First-principles data

1. rhombohedral ScI3 (scandium(III) iodide) (space group R-3), electron transport: HSE06+SOC peak thermoelectric power factor per relaxation time at 300 K 22 ×10¹⁰ W/(m K² s), peak thermoelectric power factor per relaxation time at 600 K 29 ×10¹⁰ W/(m K² s), peak thermoelectric power factor per relaxation time at 900 K 29 ×10¹⁰ W/(m K² s)